DFT results

Formula, Space group, Theory, Formation energy [eV/atom]
half-Heusler LiGaSi, -, r²SCAN, -0.21
Ra2FeNbO6, R-3m, r²SCAN, -2.75